Calculated properties

With r2SCAN meta-GGA, we obtain for AuPd₂Sr₆ (P3̄1m) a mean net atomic charge of Sr from Bader analysis of 1.11 e, a mean net atomic charge of Pd from Bader analysis of -2.10 e and a mean net atomic charge of Au from Bader analysis of -2.47 e.
With r2SCAN meta-GGA, we obtain for F₂NaO₂Sb (P2₁/c) a mean net atomic charge of Na from Bader analysis of 0.91 e, a mean net atomic charge of Sb from Bader analysis of 3.21 e, a mean net atomic charge of O from Bader analysis of -1.28 e and a mean net atomic charge of F from Bader analysis of -0.78 e.
With r2SCAN meta-GGA, we obtain for GeIn₂Pd₅ (Pbam) a mean net atomic charge of Pd from Bader analysis of -0.39 e, a mean net atomic charge of In from Bader analysis of 0.75 e and a mean net atomic charge of Ge from Bader analysis of 0.43 e.
With r²SCAN+U, we obtain for Ca₂FeMgO₁₂Si₄ (C2) a mean net atomic charge of Ca from Bader analysis of 1.64 e, a mean net atomic charge of Mg from Bader analysis of 1.77 e, a mean net atomic charge of Fe from Bader analysis of 1.52 e, a mean net atomic charge of Si from Bader analysis of 3.32 e and a mean net atomic charge of O from Bader analysis of -1.65 e.
With r2SCAN meta-GGA, we obtain for K3Hg11 (Immm) a mean net atomic charge of K from Bader analysis of 0.79 e and a mean net atomic charge of Hg from Bader analysis of -0.22 e.
With r2SCAN meta-GGA, we obtain for BiSbTi (Fmmm) a mean net atomic charge of Ti from Bader analysis of 1.08 e, a mean net atomic charge of Bi from Bader analysis of -0.42 e and a mean net atomic charge of Sb from Bader analysis of -0.66 e.
Calculations on Ag2P2O7 (C2/c) with r2SCAN meta-GGA yield a mean net atomic charge of Ag from Bader analysis of 1.15 e, a mean net atomic charge of P from Bader analysis of 3.85 e and a mean net atomic charge of O from Bader analysis of -1.43 e.
Calculations on CdCl₆MgMn (P4₂nm) with r²SCAN+U yield a mean net atomic charge of Mg from Bader analysis of 1.75 e, a mean net atomic charge of Cd from Bader analysis of 1.25 e, a mean net atomic charge of Mn from Bader analysis of 1.48 e and a mean net atomic charge of Cl from Bader analysis of -0.75 e.